Computed values

Mobile electrons in Sr3Ga3SbSi2O14 in P321, trigonal was studied in r²SCAN + spin-orbit coupling, where its Seebeck coefficient at 300 K and a carrier concentration of 1e+18 cm⁻³ equals -388 uV/K, its Seebeck coefficient at 300 K and a carrier concentration of 1e+19 cm⁻³ equals -199 uV/K and its Seebeck coefficient at 300 K and a carrier concentration of 1e+20 cm⁻³ equals -62 uV/K.